DFT results

Calculations on orthorhombic strontium silver antimonide SrAgSb2 (Pnma, No. 62) with r²SCAN+rVV10 yield an E above hull of 62 meV/atom, an energy of cohesion of 3.27 eV/atom, a Fermi-level density of states of 0.53 per eV per atom, an unenhanced Sommerfeld coefficient γ of 4.96 mJ/(mol K²), a ρ of 6.53 g/cm3 and a formation energy with SOC of -0.596 eV/atom.
Experiment gives Ni3Si (Pm-3m) a density of 7.87 g/cm³. Calculations on Ni3Si (I4/mmm) with r²SCAN yield an E above hull of 50 meV/atom, an energy of cohesion of 5.04 eV/atom, a Fermi-level density of states of 1.03 per eV per atom, an unenhanced Sommerfeld coefficient γ of 9.68 mJ/(mol K²) and a ρ of 8.11 g/cm3.
With PBEsol+DMFT, we obtain for Co2Al2Sn (P-3m1) a γ of 10.335 mJ/(mol K²).
With r²SCAN, we obtain for YbNiH3 (Pm-3m) an E above hull of 13 meV/atom, an energy of cohesion of 3.28 eV/atom, a Fermi-level density of states of 0.43 per eV per atom, an unenhanced Sommerfeld coefficient γ of 5.15 mJ/(mol K²), a ρ of 9.20 g/cm3 and a formation energy with SOC of -0.544 eV/atom.